r²SCAN+U predicts that Rb3Zn2VF9 [P-3m1] has an absolute value of the nuclear quadrupole coupling constant of vanadium of 0.027 MHz and a highest-frequency V NQR line of 0.006 MHz.
r²SCAN predicts that Ni2ZnAl2 [P-3m1] has an absolute value of the nuclear quadrupole coupling constant of zinc of 22.3 MHz, a highest-frequency Zn NQR line of 6.68 MHz, an electric field gradient Vzz at Al of -2.70 ×10²¹ V/m², a (Vxx − Vyy)/Vzz at the Al site of 0.00, an absolute value of the nuclear quadrupole coupling constant of aluminum of 9.58 MHz and a highest-frequency Al NQR line of 2.87 MHz.